Simulation summary

According to MS2, Ga2 Mn1 Pt1 (space group P4/mmm, No. 123) (remark: not the ground state) has a formation energy from the elements of -0.40 eV/atom.
At the r2SCAN+rVV10 level, C15H14BrN2O3V (space group Pc, No. 7) shows a formation energy from the elements of -0.27 eV/atom.
According to r²SCAN, O1 Sr8 (space group Fm-3m, No. 225) has a formation energy from the elements of -0.55 eV/atom.
According to r²SCAN, Al4 Fe1 Zr1 (space group Pmma, No. 51) has a formation energy from the elements of -0.33 eV/atom.